{"compound": "C16H8N6", "space_group": "P21/c", "method": "r²SCAN+rVV10 shifted to the HSE06 gap", "static refractive index n(0)": 1.88, "ε_inf": 3.55, "real part of the complex refractive index at 589 nm": 1.97, "optical birefringence (λ → ∞)": 0.471, "Δn(589 nm)": 0.547, "Abbe number V_d": 13}
{"compound": "L12 Ni₃Pt", "system": "[110], [001] shear strain component = +3.6%", "method": "DFT (PBEsol)", "magnetization M [Bohr magnetons per atom]": 0.59, "experimental value": "unstrained Ni3Pt (Cu3Au type, Pm-3m): saturation moment per atom = 0.415 μB (0 K, ordered state)"}
{"compound": "BaAg2VS4", "space_group": "I222", "method": "r2SCAN meta-GGA", "remark": "may be too low, without LO-TO splitting", "largest phonon frequency in the Brillouin zone [cm-1]": 437}
{"compound": "(101)-oriented intermetallic ThRu₂Ga₂ surface", "space_group": "#70", "system": "slab: large", "method": "RPBE", "ΔE_H (RPBE) [eV]": -0.14, "ΔE_N (RPBE) [eV]": 0.20, "difference in energy of adsorption (H minus N) at the GGA-RPBE level [eV]": -0.34}